Calculated properties

TiMo₂C₂ [P3̄m1, No. 164] / r2SCAN / relative spread of the superconducting gap over the Fermi surface (r2SCAN, with any SOC correction): 59 % / clean-limit London penetration depth (r2SCAN, with any spin-orbit correction): 52 nm / ξ0 (clean limit, r2SCAN + any SOC correction): 488 nm / λ⟨ω²⟩ (r2SCAN, with any SOC correction): 912 meV² / r2SCAN logarithmically averaged phonon energy ħω_log, with the spin-orbit coupling correction if any: 31.6 meV